Computed values

ScFeRhSi₂ in I4̄m2; DFT (r2SCAN) (remark: The state that began with all its spins parallel has lost its moments, and lies 30 meV per spin above this order in r2SCAN, which is far less than parallel spins do in the model. So its spins don't follow the model, and none of these values can be relied on); Curie–Weiss temperature: -484 K; magnon bandwidth W: 236 meV; spin-wave velocity along the fastest direction: 120 km s⁻¹
Sr(VO)₂(PO₄)₂·4H₂O in Cc; r²SCAN+U; Curie–Weiss temperature: 2.1 K
Na2ZnNiF6 in P21/c; r²SCAN+U; Curie–Weiss temperature: -5.9 K
Sr₂Fe₂Ge₂C in C2/m; DFT (r2SCAN); Curie–Weiss temperature: -810 K